| formula | space group | system | theory | result |
|---|---|---|---|---|
| CuY2N | Cmcm, #63 | - | DFT (r2SCAN) | elastic constant (C11) 172 GPa; elastic constant (C12) 61.6 GPa; elastic constant (C13) 56.1 GPa; elastic constant (C22) 158 GPa; elastic constant (C23) 58.9 GPa; elastic constant (C33) 215 GPa |
| NbTbBa2O6 | I4/m, #87 | conduction-band electrons | hybrid DFT (HSE06) | highest power factor over relaxation time (300 K) 31 ×10¹⁰ W/(m K² s); highest power factor over relaxation time (600 K) 69 ×10¹⁰ W/(m K² s); highest power factor over relaxation time (900 K) 100 ×10¹⁰ W/(m K² s) |